{"compound": "wurtzite LiBr", "space_group": "P63mc", "method": "PBEsol+D3", "conventional cell volume [Å³]": 94.72, "number of atoms in the cell": 4}
{"compound": "In2GaBi3", "space_group": "Imm2", "method": "GGA-PBEsol", "unit cell volume [Å³]": 429.2, "number of atoms in the cell": 12}
{"compound": "NiAs-type CrSe", "space_group": "P6_3/mmc", "method": "PET-OMat-S (machine-learned potential)", "remark": "not the ground state", "conventional cell volume [Å³]": 78.23, "number of atoms in the cell": 4}
{"compound": "AgCuAl", "space_group": "P3m1", "method": "DFT-LDA", "volume of the conventional unit cell (3 atoms) [Å³]": 42.50, "volume per atom [Å³]": 14.17}
{"compound": "HfNi5", "space_group": "Cmmm", "method": "MACE-MPA-0 (machine-learned potential)", "volume of the unit cell (Z = 2) [Å³]": 147.5}
{"compound": "ferrotapiolite (FeTa2O6)", "method": "r²SCAN", "volume of the unit cell (18 atoms) [Å³]": 207.7, "volume per atom [Å³]": 11.54}
{"compound": "Ba2ScHfO6", "space_group": "Fm-3m", "method": "r²SCAN", "cell volume [Å³]": 584.8, "number of formula units Z": 4}
{"compound": "MnCu3Te4", "space_group": "P-43m", "method": "GGA-PBEsol", "cell volume V (Z = 1) [Å³]": 189.3}